{"formula": "Ca2PdO4", "sg": "Pbam", "case": "interstitial Ca, in equilibrium with the phases into which the crystal would decompose", "xc": "r²SCAN with HSE06 band edges", "remark": "further charges may be stable", "E_form (E_F at midgap) [eV]": 3.94}
{"formula": "TaPtZn", "sg": "P-62m", "xc": "DFT-r2SCAN", "unscreened plasma energy of the conduction electrons [eV]": 3.48, "lowest bare plasma energy over all polarisations [eV]": 1.85, "position of the lowest plasmon resonance [eV]": 15.32, "solar absorptance α_s (opaque) [%]": 43, "visible light transmittance of a 10 nm film [%]": 16, "energy width ΔE of the hyperbolic window [eV]": 0.00}
{"formula": "cubic perovskite NdAlO3", "xc": "DFT-r2SCAN", "electronic part of the relative permittivity (ε_el)": 4.39, "ionic permittivity": 41.8, "refractive index (RI)": 2.10, "optical birefringence": 0.000, "sub-gap reflectivity R": 0.125, "electronic polarizability α_e [Å³ per formula unit]": 6.66}
{"formula": "FePt", "sg": "I41/amd", "xc": "DFT-r2SCAN", "reflectivity for light of wavelength 450 nm [%]": 60, "reflectivity for light of wavelength 550 nm [%]": 56, "reflectivity for light of wavelength 633 nm [%]": 57, "reflectivity for light of wavelength 650 nm [%]": 57}
{"formula": "Ca2Cu4GaGe3", "sg": "P-4m2", "xc": "DFT-r2SCAN", "Drude plasma energy ħΩ_p [eV]": 5.77, "square root of the mean-square Fermi velocity [×10⁵ m/s]": 7.71, "ρ_0λ product [×10⁻¹⁶ Ω m²]": 11.6, "lowest Drude plasma frequency [eV]": 5.19, "maximum Drude plasma frequency [eV]": 6.04, "ρ × λ (best axis) [×10⁻¹⁶ Ω m²]": 10.4}
{"formula": "C28H32B2N8O2S4U", "sg": "P-1", "xc": "r²SCAN+rVV10", "H–C nearest-neighbor distance [angstrom]": 1.08, "H–B nearest-neighbor distance [angstrom]": 1.20, "N–C nearest-neighbor distance [angstrom]": 1.35, "distance between nearest carbon atoms [angstrom]": 1.36, "C–S nearest-neighbor distance [angstrom]": 1.72, "U–O nearest-neighbor distance [angstrom]": 1.79}
{"formula": "HfS2/GaS bilayer", "xc": "r²SCAN+rVV10", "interlayer binding energy [meV Å⁻²]": 13.36, "interlayer separation [angstrom]": 3.359, "interface dipole [eV]": 0.069}
{"formula": "Cu2FeGaRh2O7", "sg": "R3m", "xc": "r²SCAN+U", "D_calc [g cm⁻³]": 6.42, "energy relative to competing phases [meV/atom]": 54}
{"formula": "NdSeF", "sg": "P4/nmm", "xc": "DFT-r2SCAN", "low-frequency dielectric constant": 15.7}
{"formula": "Sm2Cr2C3", "sg": "C2/m", "xc": "DFT-r2SCAN", "bulk modulus B_0 [GPa]": 145}
{"formula": "LaAsO3", "sg": "P21/m", "xc": "DFT-r2SCAN", "La 5d electron count per atom (filled states)": 1.1, "band center ε_5d − E_VBM of occupied La states [eV]": -3.45, "La 4f electron count per atom (filled states)": 0.2, "band center ε_4f − E_VBM of occupied La states [eV]": -2.45, "As 4s electron count per atom (filled states)": 1.2, "band center ε_4s − E_VBM of occupied As states [eV]": -7.41}
{"formula": "SrRh2SnSb", "sg": "P4/nmm", "xc": "DFT-r2SCAN", "total DOS at the Fermi energy calculated with SOC [per eV per atom]": 0.72}
{"formula": "PbZnS2", "sg": "P3m1", "xc": "DFT-PBEsol", "formation energy from the elements [eV/atom]": -0.51}
{"formula": "MoO2Br2", "sg": "Cc", "xc": "HSE06 + spin-orbit coupling", "900 K undoped thermopower along the axis of second-highest σ [uV/K]": -440, "S (undoped, third-best conducting axis, 900 K) [uV/K]": 1115}
{"formula": "AlTi2O5", "sg": "Cmcm", "xc": "r²SCAN+U", "N_v at 300 K [cm⁻³]": 7.8e+19, "VB1–VB2 splitting in the spin channel of the VBM [eV]": 0.50}
{"formula": "YW4O12", "sg": "Fmmm", "xc": "DFT-HSE06", "maximum absolute local magnetic moment on W (atomic-sphere integration) [μB]": 0.15}
{"formula": "SrZnGa3", "sg": "I4mm", "xc": "DFT-r2SCAN", "average QTAIM atomic volume of Sr [Å^3]": 19.1, "average QTAIM atomic volume of Zn [Å^3]": 19.1, "average QTAIM atomic volume of Ga [Å^3]": 21.3}
{"formula": "Zr3BiTe", "sg": "P21/m", "xc": "r²SCAN+rVV10", "σ_abs/V for a small spherical nanoparticle in water at λ = 400–700 nm [μm²/μm³]": 15, "σ_abs/V for a small spherical nanoparticle in water at λ = 700–1350 nm [μm²/μm³]": 5.4}
{"formula": "Cs2TeBr4I2", "sg": "I4/mmm", "xc": "PET-OMAD-S+D3(BJ) (machine-learned potential)", "formation energy from the elements [eV/atom]": -1.32}
{"formula": "C8H14CuO12", "sg": "P21", "xc": "r²SCAN+rVV10", "elastic modulus c44 [GPa]": 7.1, "elastic modulus c55 [GPa]": 4.6, "elastic modulus c66 [GPa]": 8.8, "elastic modulus c15 [GPa]": 4.0, "elastic modulus c25 [GPa]": 1.9, "elastic modulus c35 [GPa]": -0.1}
{"formula": "MgTi2Pd8", "sg": "C2/m", "xc": "DFT-r2SCAN", "⟨ε_2^inter⟩ (800–2500 nm)": 44}
{"formula": "C15 Laves phase CeIr2", "xc": "DFT-r2SCAN", "Drude plasma energy ħΩ_p [eV]": 2.81, "square root of the mean-square Fermi velocity [×10⁵ m/s]": 2.04, "ρ_0λ product [×10⁻¹⁶ Ω m²]": 13.8, "charge-current spin polarization P_j [%]": -9}
{"formula": "Ca3BN3", "sg": "P4/mmm", "xc": "r²SCAN + spin-orbit coupling", "remark": "The undoped crystal's own electrons and holes change the coefficient by 10 μV/K or more up to 10¹⁸ per cm³ at 900 K, and the second set's often at heavier doping and lower temperature too. Those values hang on the gap, and on giving electrons and holes the same relaxation time. r2SCAN usually makes a gap too narrow. HSE06 gives these bands a gap of 1.32 eV", "a-axis electrical conductivity per relaxation time σ/τ of the undoped material at 600 K [×10¹⁸ per Ω m s]": 0.0014, "a-axis electrical conductivity per relaxation time σ/τ of the undoped material at 900 K [×10¹⁸ per Ω m s]": 0.042, "σ_cc/τ at zero doping and T = 600 K [×10¹⁸ per Ω m s]": 0.0012, "σ_cc/τ at zero doping and T = 900 K [×10¹⁸ per Ω m s]": 0.034}
{"formula": "C5H16CrN2O4", "sg": "P-1", "xc": "r²SCAN+rVV10", "m_e* (10° from [100]) [mₑ]": 9.8, "electron effective mass m_e* at 13° to [111] [mₑ]": 28}